Calculated properties

DFT-PBEsol predicts that SnGe5S2Te4 (space group Cm) (ε_[100] = -2%, uniaxial) (remark: doubtful: the cells may differ in a second way, such as a distortion that only some of them made, so their differences needn't come from the stated change) has a uniaxial stress, positive in tension of -0.673 GPa.